DFT results

Ni8As2P in No. 12 | r2SCAN+rVV10 | cell volume 247.5 Å³ | number of formula units Z 2
Ca3GeN in Pm-3m | SevenNet-0 (machine-learned potential) | cell volume (Z = 1) 112.8 Å³
In3AlAs4 in No. 156 | HISS+SOC | cell volume 212.0 Å³ | number of formula units Z 1
AgHg2BS4 in No. 31 | r2SCAN+rVV10 | cell volume 327.5 Å³ | number of atoms in the cell 16
VCo3Pd2 in No. 12 | r2SCAN meta-GGA | cell volume (24 atoms) 305.8 Å³ | volume per atom 12.74 Å³
BeZn3SeTe3 in No. 38 | r2SCAN meta-GGA | cell volume 408.8 Å³ | number of atoms in the cell 16
LaFe5Ga in No. 62 | DFT (PBE) | cell volume (28 atoms) 421.1 Å³
BaGe2P2 in No. 105 | r2SCAN+rVV10 | cell volume 491.0 Å³ | number of atoms in the cell 20 | volume per atom 24.55 Å³
Ba6Y2Ga4O15 in P2/c | HSE06 hybrid DFT | cell volume 876.4 Å³ | number of formula units Z 2
Li2MgCd3 in No. 65 | r2SCAN meta-GGA | cell volume 227.6 Å³ | number of atoms in the cell 12
LiCd2BrCl4 in No. 164 | r2SCAN+D4 | cell volume 393.9 Å³ | number of atoms in the cell 16
GaAl3N4 in No. 8 | DFT (PBEsol) | cell volume 171.0 Å³ | number of formula units Z 2
Pd6Se in No. 166 | DFT (PBEsol) | cell volume (hexagonal axes, 21 atoms) 313.0 Å³ | volume per atom 14.90 Å³
Sb2O3 in R-3c | r2SCAN meta-GGA | cell volume (hexagonal axes) 474.6 Å³ | number of formula units Z 6 | volume per atom 15.82 Å³
MgZnO2 in No. 6 | DFT (PBE) | cell volume 118.7 Å³ | number of formula units Z 3 | volume per atom 9.895 Å³
LiBaAuBiP in No. 129 | r2SCAN meta-GGA | cell volume 246.9 Å³ | number of formula units Z 2